SevenNet-0 (machine-learned potential) predicts that PtAg5 (Cmmm) (on the lattice of Rh5Pt) has a lowest zone-center optical phonon frequency (negative if imaginary) of 120.6 cm^-1.